Simulation summary

When CdMn4Ta (F-43m) is calculated with PBEsol+DMFT, the Sommerfeld coefficient is 42.576 mJ/(mol K²).